Computed values

- CeRb₃Sb₂Te₆ (C2/m): r2SCAN+rVV10 magnetisation 0.026 T
- CaO₆Sc₂Ti (R3), at 600 K: r2SCAN lattice thermal conductivity 3.9 W/(m K), isotopically pure lattice thermal conductivity 3.9 W/(m K), lattice thermal conductivity in 100 nm grains 3.1 W/(m K), lattice thermal diffusivity 1.2 mm²/s, isochoric heat capacity 3.25 MJ/(m³ K), heat capacity weighted anharmonic linewidth percent of frequency 5.5
- Ag₂Ba₂S₂Se (C2/m), +1.5% biaxial strain in the (001) plane: HSE06 longest distance from Ba to its first shell of neighbours 3.676 Å, strain normal to the (001) plane -0.708 %
- FePSc (P6̄2m): r2SCAN unscreened plasma energy of free electrons 2.25 eV, lowest plasmon 18.94 eV, sunlight absorbed by an opaque piece 52 %, daylight through a 10 nm film 26 %, mean interband ε2 from 800 to 2500 nm 23
- Ca2N (P-3m1): r2SCAN+rVV10 layer thickness between outermost nuclei 2.50 Å, layer strain when freed 0.4 %, layer spacing in the crystal 6.43 Å, shortest contact between layers 4.45 Å
- CdMgP₄Si₂ (Pc): r2SCAN+rVV10 net moment 0.00 μB/atom
- C₄Mo₃Ti₄Zr (R3m): PBEsol lowest optical phonon at the zone centre (negative if imaginary) 145.7 cm⁻¹
- La[B(OH)4](SO4)·H2O (P-1): r2SCAN+rVV10 volume 9.8 Å³/atom
- dicobalt diphosphate (P1̄): r2SCAN+U distance to the next valence band of its spin 0.00 eV
- amorphous Ge₃₂Sb₃₄Te₃₄: r2SCAN+rVV10 (remark: a learned potential made the glass; its conductivities tend to be high) Cahill-Pohl minimum thermal conductivity at 300 K 0.30 W/(m K), Cahill-Pohl minimum thermal conductivity at high temperature 0.31 W/(m K), longitudinal speed of sound 2.62 km/s, transverse speed of sound 1.46 km/s
- hexagonal GePd₂, mobile holes (h⁺): HSE06 with spin–orbit coupling Seebeck coefficient at 300 K (doping 1e+18 per cm³) 3 μV/K, Seebeck coefficient at 300 K (doping 1e+19 per cm³) 3 μV/K, Seebeck coefficient at 300 K (doping 1e+20 per cm³) 3 μV/K, Seebeck coefficient at 300 K (doping 1e+21 per cm³) 3 μV/K
- lead monoselenide (P6₃/mmc): r2SCAN+rVV10 shifted to the HSE06 gap computed onset above band gap 0.38 eV, onset of direct absorption at 10 per μm 1.49 eV, direct absorption at 589 nm 19 per μm, efficiency of an ideal solar cell 0.5 μm thick by direct absorption 5.0 %
- Mg₂NbO₆Sc (C2/m): r2SCAN+D3(BJ) mean electronic relative permittivity 4.466, long-wavelength refractive index (mean over directions) 2.113
- CuPd(110) on MgWO4(010) (wolframite structure): r2SCAN+rVV10 with HSE06 band edges electron barrier 1.18 eV
- zinc-blende InP (F-43m), W on In's site: r2SCAN+rVV10 with HSE06 band edges transition level above valence band (+2/+1) 0.02 eV, transition level below conduction band (+2/+1) 1.39 eV, transition level above valence band (+1/0) 1.14 eV, transition level below conduction band (+1/0) 0.28 eV
- Ti3ZnAl2 (Cmmm): r2SCAN plasma frequency 3.64 eV, rms Fermi velocity 5.06 ×10⁵ m/s, resistivity times mean free path 20.0 ×10⁻¹⁶ Ω m², lowest plasma frequency 2.55 eV, highest plasma frequency 4.17 eV, resistivity times mean free path along best axis 15.6 ×10⁻¹⁶ Ω m²
- Al₂MnPt₉ (P4/mmm): r2SCAN bulk modulus 240 GPa
- zinc gallium oxide (Imma), Va(O), site 8h at 0 0.01 0.24, in the growth that favours it most: r2SCAN with HSE06 band edges (remark: further charges may be stable) formation energy with Fermi level in mid gap 0.52 eV
- AuIn₃Ni₂Y₃ (P6̄2m): r2SCAN reflectance (450 nm) 54 %, reflectance (550 nm) 53 %, reflectance (633 nm) 56 %, reflectance (650 nm) 54 %
- HfO₅Y₂ (Cmcm): r2SCAN shifted to the HSE06 gap refractive index at long wavelengths 1.85, electronic permittivity 3.43, refractive index at 589 nm 1.88, birefringence at long wavelengths 0.035, birefringence at 589 nm 0.037, Abbe number 47
- Mo₅NbW₆ (Immm), (001) surface, 20.1 Å film: BEEF-vdW computed band gap 0.00 eV
- PtRh₃Ru₃ (P6₃/m): r2SCAN wavelength (dip in reflectance) 440 nm, reflectance (dip in reflectance) 72 %
- CeCr₂IO₈ (Cmmm): r2SCAN net moment 0.00 μB/atom
- Cu₂InO₄Y (P3̄m1), electron transport: r2SCAN with spin–orbit coupling (remark: The undoped crystal's own electrons and holes change the coefficient by 10 μV/K or more up to 10¹⁸ per cm³ at 900 K, and the second set's often at heavier doping and lower temperature too. Those values hang on the gap, and on giving electrons and holes the same relaxation time. r2SCAN usually makes a gap too narrow. HSE06 gives these bands a gap of 1.89 eV) Seebeck coefficient at 300 K (doping 1e+18 per cm³) -428 μV/K, Seebeck coefficient at 300 K (doping 1e+19 per cm³) -237 μV/K, Seebeck coefficient at 300 K (doping 1e+20 per cm³) -85 μV/K